DFT results

Crystal & Space group & Theory & Result \\
\hline
Cd$_5$S$_4$Se & Imm2 & Stillinger-Weber (force field) & volume of the conventional unit cell 507.7 Å³; number of formula units Z 2 \\
CrMo$_2$N$_4$Nb & P-3m1 & HSE12s & volume of the conventional unit cell (Z = 1) 77.00 Å³; volume per atom 9.625 Å³ \\